First-principles data

When orthorhombic Bi2CoBa [Cmcm] (spin-restricted) is calculated with vdW-DF-cx (remark: doubtful: it includes the strain energy of another functional's geometry), the E − E(FM start) is -33.15 meV per Co atom.